Calculated properties

β1-NiZn (P4/mmm)
functional: r2SCAN + spin-orbit coupling
remark: The undoped crystal's own electrons and holes change the coefficient by 10 μV/K or more up to 10²¹ per cm³ at 300 K, up to 10²¹ at 600 K and up to 10²¹ at 900 K, and the second set's often at heavier doping and lower temperature too. Those values, of which some even have their sign reversed, hang on the overlap, and on giving electrons and holes the same relaxation time
Seebeck tensor component S_aa at 300 K without doping: -3 μV/K
Seebeck tensor component S_aa at 600 K without doping: -6 μV/K
Seebeck tensor component S_aa at 900 K without doping: -10 μV/K
Seebeck coefficient along c at zero doping and T = 300 K: -4 μV/K
Seebeck coefficient along c at zero doping and T = 600 K: -7 μV/K
Seebeck coefficient along c at zero doping and T = 900 K: -11 μV/K

tetragonal AgCuIn2S4 (I-42m), Cu_In
functional: r2SCAN with HSE06 band edges
number of unpaired electrons per defect of charge 0: 2
number of unpaired electrons per defect of charge -1: 1

monoclinic In2GaAl5N8 (Cm)
functional: DFT-HSE06
computed E_gap: 3.13 eV

monoclinic AgCu4(PO4)3 (C2/c)
functional: DFT-r2SCAN
energy above hull (E_hull): 10 meV per atom
cohesive energy of the solid: 4.73 eV per atom
volumetric mass density: 4.74 g/cc